Calculated properties

With r2SCAN shifted to the HSE06 gap, we obtain for CsP2IO8 (space group C2/m) a long-wavelength limit of the optical refractive index n_∞ of 1.88, an ε_inf of 3.53, an index of refraction n for 589 nm light of 1.95, a birefringence in the long-wavelength limit of 0.091, an optical anisotropy Δn (589 nm) of 0.114 and a ν_d of 16.
With r2SCAN+rVV10, we obtain for Re2O5(SO4)2 (space group Pba2) an in-plane conduction-band effective mass of 12 m₀, a m_e* (DOS) of 20 m₀, an electron effective density of states (Nc) at 300 K of 2.2e+21 cm^-3, a CB1–CB2 separation of 0.00 eV, an effective hole mass of 7.6 m₀ and an in-plane hole effective mass of 8.7 m₀.